Simulation summary

BePtSe₃ [Pnma, no. 62] was studied in r²SCAN+rVV10, where its total spin moment per formula unit equals 0.00 μB. Within r²SCAN+rVV10, Rb3KU2Te6 [C2/m] is found to have a total spin moment per formula unit of 0.00 μB. CaBeGe [P4/nmm, no. 129] was studied in r2SCAN, where its total spin moment per formula unit equals 0.00 μB. Within r2SCAN, W₃Al [Pm-3n, no. 223] is found to have a total spin moment per formula unit of 0.00 μB. Within r²SCAN+rVV10, Sr₉In₄H [I4/m, no. 87] is found to have a total spin moment per formula unit of 0.00 μB. Within r2SCAN, ZrFe₆Ge₆ [P6/mmm, no. 191] is found to have a total spin moment per formula unit of 0.00 μB. SmLaRh₂Ni₂ [Imm2, no. 44] was studied in PBEsol (remark: another spin order may be lower), where its total spin moment per formula unit equals 5.52 μB. Within PBEsol, AgCu₂AlO₄ [I-42m, no. 121] (remark: another spin order may be lower) is found to have a total spin moment per formula unit of 1.99 μB. CsNaMnH6 [F-43m] was studied in N12-SX (remark: another spin order may be lower), where its total spin moment per formula unit equals 3.00 μB. Within revPBE, B2 ZrCo [Pm-3m, no. 221] is found to have a total spin moment per formula unit of 0.95 μB. K₃Y₂NpS₆ [C2/m, no. 12] was studied in r²SCAN+rVV10, where its total spin moment per formula unit equals 0.00 μB. Within r2SCAN, CrNi₁₄Ge [P4/mmm, no. 123] is found to have a total spin moment per formula unit of 5.01 μB. BC₂N [Pmm2, no. 25] was studied in r²SCAN+D4, where its total spin moment per formula unit equals 0.00 μB. VO₂ [I4/m, no. 87] was studied in PBE (remark: other calculations of this phase find no net moment), where its total spin moment per formula unit equals 1.00 μB. Co₄NiIr [P-6, no. 174] was studied in r2SCAN, where its total spin moment per formula unit equals 8.74 μB. TaIrSn [F-43m, no. 216] was studied in PBE0, where its total spin moment per formula unit equals 0.00 μB.